Computed values

## Ru2FeGa (space group Fm-3m)
r2SCAN results
density: 10.32 g/cm³
cohesive energy: 5.25 eV/atom
states at Fermi level: 0.645 per eV per atom

## AlInP2 (space group P-4m2)
PBEsol results
density: 3.726 g/cm³
mean distance to the nearest neighbour: 2.419 Å
mean distance from In to its 4 nearest neighbours: 2.525 Å
mean distance from Al to its 4 nearest neighbours: 2.383 Å

## wurtzite ZnO (space group P63mc)
r2SCAN results
density: 5.70 g/cm³
energy above competing phases: -968 meV/atom
cohesive energy: 3.77 eV/atom
experiment: density = 5.675 g/cm³ (zincite, at STP), cohesive energy = 174 kcal/mol (four-coordinate structure)

## TiNb2Ga (space group P42/mmc)
r2SCAN results
density: 7.46 g/cm³
cohesive energy: 5.36 eV/atom
states at Fermi level: 1.14 per eV per atom

## rosiaite-type SrSb2O6
r2SCAN+rVV10 results
density: 5.49 g/cm³
energy above competing phases: -86 meV/atom
cohesive energy: 4.87 eV/atom

## TiTa2S6 (space group P-31m)
r2SCAN+rVV10 results
density: 5.72 g/cm³
energy above competing phases: 7 meV/atom
cohesive energy: 5.76 eV/atom
states at Fermi level: 0.42 per eV per atom

## YAsOSe2 (space group P2/c)
r2SCAN results
density: 5.09 g/cm³
cohesive energy: 4.75 eV/atom

## VFe (space group Pm-3m)
r2SCAN results
density: 7.01 g/cm³
energy above competing phases: 55 meV/atom
cohesive energy: 4.72 eV/atom
states at Fermi level: 0.82 per eV per atom

## WO2Cl2 (space group Pmn2_1)
r2SCAN results
density: 4.40 g/cm³
cohesive energy: 5.03 eV/atom
experiment: WO2Cl2 (orthorhombic): density = 4.67 g/cm³ (298 K)

## LiV3O4 (space group I4/mmm)
r2SCAN results
density: 5.10 g/cm³
cohesive energy: 5.80 eV/atom

## Zr2Co3Sn (space group P-3m1)
r2SCAN results
density: 8.36 g/cm³
energy above competing phases: 7 meV/atom
cohesive energy: 5.17 eV/atom
states at Fermi level: 0.16 per eV per atom

## SnGeF4 (space group P2_1)
rev-vdW-DF2 results
density: 4.30 g/cm³

## BiV2O6 (space group C2/m)
r2SCAN results
density: 6.27 g/cm³
energy above competing phases: 60 meV/atom
cohesive energy: 5.42 eV/atom

## Np2Ir3Al (space group P6_3/mmc)
r2SCAN results
density: 16.70 g/cm³
energy above competing phases: -63 meV/atom
cohesive energy: 6.51 eV/atom
states at Fermi level: 0.68 per eV per atom

## skutterudite BaPt4Ge12
r2SCAN results
density: 8.97 g/cm³
energy above competing phases: 11 meV/atom
cohesive energy: 4.56 eV/atom
states at Fermi level: 0.51 per eV per atom

## NaAlH2 (space group Cmcm)
r2SCAN results
density: 1.39 g/cm³
energy above competing phases: 69 meV/atom
cohesive energy: 2.49 eV/atom

## CuPSe (space group Cc)
r2SCAN results
density: 5.00 g/cm³
cohesive energy: 3.44 eV/atom

## Cr3O8 (space group P-1)
r2SCAN results
density: 3.13 g/cm³
cohesive energy: 4.80 eV/atom

## NiAs-type NbS
PBE results
density: 6.63 g/cm³
energy above competing phases: 55 meV/atom
cohesive energy: 5.98 eV/atom
states at Fermi level: 0.73 per eV per atom

## HfSn (space group P2_13)
PBEsol results
density: 11.26 g/cm³
states at Fermi level: 0.89 per eV per atom

## Ta3Sn (space group Pm-3n)
PBEsol results
density: 15.07 g/cm³
mean distance to the nearest neighbour: 2.709 Å
lattice constant a: 5.263 Å
mean distance from Sn to its 12 nearest neighbours: 2.942 Å
experiment: a = 5.277 Å (A15)

## YbIr3B2 (space group P6/mmm)
r2SCAN results
density: 16.13 g/cm³
energy above competing phases: -15 meV/atom
cohesive energy: 6.66 eV/atom
states at Fermi level: 0.76 per eV per atom

## Ag3BO3-II (space group R-3c)
r2SCAN results
density: 6.25 g/cm³
energy above competing phases: 38 meV/atom
cohesive energy: 4.32 eV/atom

## B2 ScRu (space group Pm-3m)
PBEsol results
density: 7.619 g/cm³
mean distance to the nearest neighbour: 2.744 Å
lattice constant a: 3.169 Å
mean distance from the Sc site to its 8 nearest neighbours: 2.744 Å
experiment: density = 7.4 g/cm³ (B2), a = 3.203 Å (CsCl type)